Simulation summary

derived from G0W0@r2SCAN predicts that lithium zinc nitride (P63mc) (start: r²SCAN) has a distance of the one-shot GW band gap from 1.7 eV of 0.29 eV.
PET-MAD-S 1.6 (machine-learned potential) predicts that ruthenium monoaluminide (P-6m2) (on the lattice of RuCu) has a lowest Γ-point phonon frequency excluding acoustic modes (imaginary reported as negative) of 189.7 1/cm.
r2SCAN+rVV10 gives rhombohedral rubidium germanium triiodide a theoretical density of 4.34 g/cm³, a decomposition energy (negative if stable) of 33 meV per atom and an atomization energy per atom of 2.71 eV per atom.
DFT-r2SCAN predicts that Ir2MgCa2 (C2/c) has a theoretical density of 7.47 g/cm³, an atomization energy per atom of 4.42 eV per atom and a density of states at the Fermi energy of 0.48 per eV per atom.
r2SCAN+rVV10 predicts that Tl3TaO4 (P63/m) has a formation energy of -1.79 eV per atom.
DFT-PBE gives dichromium pentafluoride (P-1) a theoretical density of 3.25 g/cm³, a decomposition energy (negative if stable) of 37 meV per atom and an atomization energy per atom of 4.49 eV per atom.
DFT-PBEsol predicts that wurtzite magnesium telluride has a unit-cell edge length a of 4.562 Å, a length of lattice vector c of 7.414 Å, a theoretical density of 3.775 g/cm³, an average nearest-neighbor distance ⟨d_NN⟩ of 2.788 Å and a closest interatomic contact involving magnesium of 2.788 Å. Experimentally, it has a = 4.52, c = 7.33 Å (wurtzite) and a density of 3.85 g/cm³ (wurtzite).
DFT-r2SCAN gives LiGeBO4 (I-4) a net magnetic moment μ of 0.00 μB per atom.
DFT-r2SCAN predicts that Mo2LuCsO8 (P-3m1) has an ε_inf of 2.83, a lowest optical phonon frequency at Γ of 33 1/cm and a highest zone-centre phonon wavenumber with the longitudinal-optical (LO) correction of 975 1/cm.
r2SCAN linear response, Monte Carlo predicts that Ba2MnCrO6 (R-3m) (transition: Curie) has a T_C from linear-response J_ij of 322 K.
PBE+D3(BJ) predicts that fluorite-type strontium dichloride (remark: without LO-TO splitting) has a highest optical phonon frequency at Γ of 182 1/cm.
DFT-r2SCAN predicts that TaSb (P-6m2) has a formation energy of 0.02 eV per atom.
DFT-r2SCAN gives Al4ThHo (I-4m2) (remark: 4f moments left out) a net magnetic moment μ of 0.00 μB per atom.
DFT (LDA) predicts that Ca2PI (R-3m) has a calculated energy gap of 1.45 eV.
PBE+D3(BJ) gives an atomically thin sheet of ordered Sb2Se1.5Te1.5 (Pm) (1 layer) (remark: doubtful) a cleavage energy of 0.42 J/m^2.
HSE06@PBE predicts that zinc-blende AlAs (F-43m) (+0.8% uniaxial strain along [001]) has a calculated direct band gap of 2.730 eV. Experimentally, unstrained AlAs (zinc blende, F-43m) has a smallest direct gap of 3.03 eV (300 K).